First-principles data

- tetragonal Si2Ti3 [P4/mbm, no. 127]: LDA volume of the unit cell 144.7 Å³, number of atoms in the cell 10
- HfPt6Ag [Amm2]: r²SCAN volume of the unit cell (Z = 6) 761.8 Å³, volume per atom 15.87 Å³
- orthorhombic CuKSi2 [Ama2, no. 40]: r²SCAN volume of the unit cell 817.9 Å³, number of formula units Z 8
- orthorhombic MnO4Pb2 [Fmm2, no. 42]: r2SCAN+rVV10 volume of the unit cell (Z = 4) 369.6 Å³
- UCr2Si2 [I4/mmm]: r²SCAN volume of the unit cell 170.0 Å³, number of formula units Z 2
- NbCoIrSi2 [I-4m2]: HSE12 volume of the unit cell 136.2 Å³, number of formula units Z 2
- fluorite-type PtSn2 [Fm-3m, no. 225]: MACE-MPA-0 (machine-learned potential) volume of the unit cell (12 atoms) 282.2 Å³
- tetragonal ordered Cd0.2Zn0.8S0.2Se0.8 [I-4m2, no. 119]: Stillinger-Weber (force field) volume of the unit cell (20 atoms) 463.0 Å³
- monoclinic BaSSe [P21/m, no. 11]: HSE06+D3 volume of the unit cell 183.0 Å³, number of formula units Z 2
- tetragonal SiVZr [P4/nmm, no. 129]: r²SCAN volume of the unit cell (6 atoms) 97.86 Å³
- orthorhombic HfN3RuTi [Imm2, no. 44]: MACE-MPA-0 (machine-learned potential) (remark: doubtful: it relaxed to a cell whose proportions differ from the given one's by over 8%) volume of the unit cell 122.3 Å³, number of formula units Z 2
- orthorhombic Ca2NiRhZn [Imm2, no. 44]: GGA-PBEsol volume of the unit cell (Z = 2) 190.0 Å³
- CoAs2P2 [P21/c]: GGA-PBE volume of the unit cell (10 atoms) 162.7 Å³
- tetragonal CuFe2O4 [P4122, no. 91]: r2SCAN+U volume of the unit cell (Z = 4) 296.2 Å³
- tetragonal CuMo2Ti [P4mm, no. 99]: r²SCAN volume of the unit cell (4 atoms) 59.37 Å³, volume per atom 14.84 Å³
- monoclinic Hf5Ir [C2/m, no. 12]: r2SCAN+D3(BJ)-ATM+SOC volume of the unit cell 243.6 Å³, number of formula units Z 2, volume per atom 20.30 Å³